DFT results

## delafossite SmCuO₂(011̄5) surface, half a layer of Cu termination above SmO₂
r2SCAN results
remark: 4f levels left out
filled surface-state position with respect to the VB maximum: 0.12 eV
unoccupied surface-state depth (Ec − Ess): 0.69 eV
isotropic part of the surface stress tensor (positive for tension): 1.0 N/m